According to r2SCAN with HSE06 band edges, hydrogen in an interstitial position in Zn2SnO4 (zinc tin oxide) [Cmmm] (in the growth limit that most favours this defect) has an E_f(q = +1, EF = E_VBM) of -2.19 eV and an E_f(q = 0, EF = E_VBM) of 0.28 eV.
At the r2SCAN level, HfNbInC (hafnium niobium indium carbide) [P63mc] shows a bulk modulus of 157 GPa.